| Formula | Symmetry | Theory | Result |
|---|---|---|---|
| intermetallic Pd₃AuAl₄ | #146 | r2SCAN | states at the Fermi level per eV per atom of its element (Pd 4d) 0.12; states at the Fermi level per eV per atom of its element (Au 5d) 0.068; states at the Fermi level per eV per atom of its element (Al 3p) 0.19 |
| Pd2RhSe2 | Ibam | r2SCAN | states at the Fermi level per eV per atom of its element (Pd 4d) 0.35; states at the Fermi level per eV per atom of its element (Rh 4d) 0.50; states at the Fermi level per eV per atom of its element (Se 4p) 0.31 |
| intermetallic BaSr₂Pd | #63 | r²SCAN+rVV10 | states at the Fermi level per eV per atom of its element (Ba 5d) 0.66; states at the Fermi level per eV per atom of its element (Sr 4d) 0.43; states at the Fermi level per eV per atom of its element (Pd 4d) 0.053 |
| intermetallic Ti₅Co₄Ni | #123 | r2SCAN | states at the Fermi level per eV per atom of its element (Ti 3d) 0.91; states at the Fermi level per eV per atom of its element (Co 3d) 0.21; states at the Fermi level per eV per atom of its element (Ni 3d) 0.65 |
| Cu₂Ga₃NiSc₂Zr | #38 | r2SCAN | states at the Fermi level per eV per atom of its element (Sc 3d) 0.62; states at the Fermi level per eV per atom of its element (Zr 4d) 0.92; states at the Fermi level per eV per atom of its element (Ni 3d) 0.29; states at the Fermi level per eV per atom of its element (Cu 3d) 0.11; states at the Fermi level per eV per atom of its element (Ga 4s) 0.015; states at the Fermi level per eV per atom of its element (Ga 4p) 0.27 |
| intermetallic LaAg₄Al₈ | #139 | r2SCAN | states at the Fermi level per eV per atom of its element (La 5d) 0.63; states at the Fermi level per eV per atom of its element (La 4f) 0.15; states at the Fermi level per eV per atom of its element (Ag 4d) 0.065; states at the Fermi level per eV per atom of its element (Al 3p) 0.21 |
| titanium telluride TiTe₂ | #166 | r²SCAN+rVV10 | states at the Fermi level per eV per atom of its element (Ti 3d) 0.92; states at the Fermi level per eV per atom of its element (Te 5s) 0.006; states at the Fermi level per eV per atom of its element (Te 5p) 0.12 |
| intermetallic Au₃Cd | #139 | r2SCAN | states at the Fermi level per eV per atom of its element (Au 5d) 0.063; states at the Fermi level per eV per atom of its element (Cd 4d) 0.005 |
| intermetallic SrLa₃Pd₈ | #160 | r2SCAN | states at the Fermi level per eV per atom of its element (Sr 4d) 0.24; states at the Fermi level per eV per atom of its element (La 5d) 0.52; states at the Fermi level per eV per atom of its element (La 4f) 0.055; states at the Fermi level per eV per atom of its element (Pd 4d) 0.19 |
| scandium titanium sulfide ScTi₂S₄ | #12 | r2SCAN | states at the Fermi level per eV per atom of its element (Sc 3d) 0.30; states at the Fermi level per eV per atom of its element (Ti 3d) 1.13; states at the Fermi level per eV per atom of its element (S 3p) 0.069 |
| G-phase Ge₇Ni₁₆Sc₆ | - | r2SCAN | states at the Fermi level per eV per atom of its element (Sc 3d) 0.69; states at the Fermi level per eV per atom of its element (Ni 3d) 0.65; states at the Fermi level per eV per atom of its element (Ge 4s) 0.043; states at the Fermi level per eV per atom of its element (Ge 4p) 0.33 |
| intermetallic CaZnAl | #62 | r2SCAN | states at the Fermi level per eV per atom of its element (Ca 3d) 0.47; states at the Fermi level per eV per atom of its element (Zn 3d) 0.011; states at the Fermi level per eV per atom of its element (Al 3p) 0.61 |
| scandium iron antimonide Sc₄FeSb | #15 | r2SCAN | states at the Fermi level per eV per atom of its element (Sc 3d) 0.56; states at the Fermi level per eV per atom of its element (Fe 3d) 0.43; states at the Fermi level per eV per atom of its element (Sb 5s) 0.010; states at the Fermi level per eV per atom of its element (Sb 5p) 0.092 |
| strontium scandium palladium phosphide Sr₂ScPd₇P₃ | #119 | r2SCAN | states at the Fermi level per eV per atom of its element (Sr 4d) 0.20; states at the Fermi level per eV per atom of its element (Sc 3d) 0.24; states at the Fermi level per eV per atom of its element (Pd 4d) 0.27; states at the Fermi level per eV per atom of its element (P 3p) 0.47 |
| cesium sodium titanium chloride Cs₃NaTi₂Cl₉ | #12 | r²SCAN+U+rVV10 | states at the Fermi level per eV per atom of its element (Ti 3d) 1.18; states at the Fermi level per eV per atom of its element (Cl 3p) 0.043 |
| Ca2TaPt3Ge4 | P-4m2 | r2SCAN | states at the Fermi level per eV per atom of its element (Ca 3d) 0.21; states at the Fermi level per eV per atom of its element (Ta 5d) 0.78; states at the Fermi level per eV per atom of its element (Pt 5d) 0.28; states at the Fermi level per eV per atom of its element (Ge 4s) 0.046; states at the Fermi level per eV per atom of its element (Ge 4p) 0.28 |
| Rh5Ir4Cu | P4/mmm | r2SCAN | states at the Fermi level per eV per atom of its element (Rh 4d) 1.07; states at the Fermi level per eV per atom of its element (Ir 5d) 1.06; states at the Fermi level per eV per atom of its element (Cu 3d) 0.32 |
| tungsten boride WB₄ | #194 | r2SCAN | states at the Fermi level per eV per atom of its element (W 5d) 0.19; states at the Fermi level per eV per atom of its element (B 2p) 0.060 |
| calcium cerium hydride CaCeH₅ | #109 | r2SCAN | states at the Fermi level per eV per atom of its element (Ca 3d) 0.016; states at the Fermi level per eV per atom of its element (Ce 5d) 0.036; states at the Fermi level per eV per atom of its element (Ce 4f) 1.01; states at the Fermi level per eV per atom of its element (H 1s) 0.001 |
| KInGe | P4/nmm | r2SCAN | states at the Fermi level per eV per atom of its element (In 5s) 0.055; states at the Fermi level per eV per atom of its element (In 5p) 0.078; states at the Fermi level per eV per atom of its element (Ge 4s) 0.008; states at the Fermi level per eV per atom of its element (Ge 4p) 0.41 |
| barium lanthanum antimonide BaLa₂Sb₂ | #127 | r²SCAN+rVV10 | states at the Fermi level per eV per atom of its element (Ba 5d) 0.88; states at the Fermi level per eV per atom of its element (La 5d) 1.18; states at the Fermi level per eV per atom of its element (La 4f) 0.080; states at the Fermi level per eV per atom of its element (Sb 5s) 0.007; states at the Fermi level per eV per atom of its element (Sb 5p) 0.082 |
| Y2Rh2Cu15 | R-3m | r2SCAN | states at the Fermi level per eV per atom of its element (Y 4d) 0.54; states at the Fermi level per eV per atom of its element (Rh 4d) 0.93; states at the Fermi level per eV per atom of its element (Cu 3d) 0.12 |
| Fe3NiN | Pm-3m | r2SCAN | states at the Fermi level per eV per atom of its element (Fe 3d) 0.85; states at the Fermi level per eV per atom of its element (Ni 3d) 0.71; states at the Fermi level per eV per atom of its element (N 2p) 0.11 |
| B₂CPt₂Y | #139 | r2SCAN | states at the Fermi level per eV per atom of its element (Y 4d) 0.61; states at the Fermi level per eV per atom of its element (Pt 5d) 0.29; states at the Fermi level per eV per atom of its element (B 2p) 0.20; states at the Fermi level per eV per atom of its element (C 2p) 0.14 |